Simulation summary

1. wurtzite aluminium nitride in P63mc, No. 186: PBEsol on HSE06 bands + SOC 300 K ab-plane hole mobility μ_h 26.85 cm2/V·s, mobility of holes in the c direction at room temperature 153.9 cm2/V·s, average μ_h in the strain plane at room temperature 90.38 cm2/V·s, hole mobility perpendicular to the strained plane at room temperature 26.85 cm2/V·s [experiment: hole mobility = 14 cm²/(V s) (wurtzite, 300 K, intrinsic), hole mobility = 14 cm²/(V s) (wurtzite, highest value), hole mobility = 14 cm²/(V s) (298 K)]
2. wurtzite InN in P63mc: PBEsol on HSE06 bands + SOC 300 K ab-plane hole mobility μ_h 57.12 cm2/V·s, mobility of holes in the c direction at room temperature 41.62 cm2/V·s, average μ_h in the strain plane at room temperature 57.12 cm2/V·s, hole mobility perpendicular to the strained plane at room temperature 41.62 cm2/V·s [experiment: hole mobility = 30 cm²/(V s) (wurtzite, 300 K)]
3. MgZnTe2 in P-4m2: PBEsol on HSE06 bands + SOC 300 K ab-plane hole mobility μ_h 67.53 cm2/V·s, mobility of holes in the c direction at room temperature 59.93 cm2/V·s, average μ_h in the strain plane at room temperature 67.53 cm2/V·s, hole mobility perpendicular to the strained plane at room temperature 59.93 cm2/V·s
4. wurtzite zinc monosulfide in P63mc, No. 186: PBEsol on HSE06 bands + SOC 300 K ab-plane hole mobility μ_h 45.93 cm2/V·s, mobility of holes in the c direction at room temperature 30.83 cm2/V·s, average μ_h in the strain plane at room temperature 45.93 cm2/V·s, hole mobility perpendicular to the strained plane at room temperature 30.83 cm2/V·s [experiment: ZnS (cubic, F-43m): hole mobility = 0.001 m²/(V s) (298 K); ZnS (phase not stated): hole mobility = 10 cm²/(V s) (300 K, high purity), hole mobility = 10 cm²/(V s) (single crystal, 300 K)]
5. Ga1 H1 Si1 Sr1 in P3m1, No. 156: PBEsol on HSE06 bands + SOC 300 K ab-plane hole mobility μ_h 272.2 cm2/V·s, mobility of holes in the c direction at room temperature 202.5 cm2/V·s, average μ_h in the strain plane at room temperature 272.2 cm2/V·s, hole mobility perpendicular to the strained plane at room temperature 202.5 cm2/V·s
6. Cd2 S1 Te1 in P-4m2, No. 115: PBEsol on HSE06 bands + SOC 300 K ab-plane hole mobility μ_h 142.1 cm2/V·s, mobility of holes in the c direction at room temperature 57.95 cm2/V·s, average μ_h in the strain plane at room temperature 142.1 cm2/V·s, hole mobility perpendicular to the strained plane at room temperature 57.95 cm2/V·s
7. Ga2AlBN4 in P-42m: PBEsol on HSE06 bands + SOC 300 K ab-plane hole mobility μ_h 76.05 cm2/V·s, mobility of holes in the c direction at room temperature 70.18 cm2/V·s, average μ_h in the strain plane at room temperature 76.05 cm2/V·s, hole mobility perpendicular to the strained plane at room temperature 70.18 cm2/V·s